## titanium tungsten nitride (Ti2W3N6) in P63/mcm, hexagonal
r²SCAN results
unit cell volume (Z = 2): 226.8 Å³
volume per atom: 10.31 Å³

## HfTi3O8 in Pm
GGA-PBE results
unit cell volume: 215.0 Å³
number of formula units Z: 1

## FeSi-type RuSi in P213, cubic
r²SCAN results
unit cell volume (8 atoms): 104.2 Å³
volume per atom: 13.02 Å³

## InGa5(OH)6F12 in P-3
r²SCAN results
unit cell volume: 307.8 Å³
number of formula units Z: 1

## intermetallic W3Au in Pm-3n, cubic
HSE03 results
unit cell volume (Z = 2): 127.6 Å³

## zinc nitride (Zn4N) in Pm-3m, cubic
vdW-DF2 results
unit cell volume: 83.65 Å³
number of atoms in the cell: 5
volume per atom: 16.73 Å³

## LiBaLaTeO6 in F-43m
SevenNet-l3i5 (machine-learned potential) results
unit cell volume (40 atoms): 529.6 Å³

## Hf4CN in I-4m2, tetragonal
PET-OMAD-S (machine-learned potential) results
unit cell volume (12 atoms): 189.7 Å³

## Mo3PN4 in Cm
r2SCAN+rVV10 results
unit cell volume (Z = 18): 1518 Å³

## gallium aluminum arsenide (GaAl3As4) in P3m1, trigonal
PET-OMat-S (machine-learned potential) results
unit cell volume: 188.9 Å³
number of formula units Z: 1

## ordered Cd0.75Zn0.25Se in P3m1, trigonal
Stillinger-Weber (force field) results
unit cell volume (8 atoms): 210.6 Å³
volume per atom: 26.32 Å³

## Au2SiO3 in P41, tetragonal
HSE results
unit cell volume (Z = 4): 484.3 Å³